r²SCAN gives hcp Ni (space group P63/mmc) a lattice constant a of 2.448 Å, a lattice constant c of 4.070 Å, a density of 9.225 g/cm³, a mean distance to the nearest neighbour of 2.448 Å and a mean distance from Ni to its 12 nearest neighbours of 2.463 Å. As measured, it has a = 2.5, c = 4.09 Å (α, hcp). As measured, Ni (α) has a density of 8.9 g/cm³ (293 K).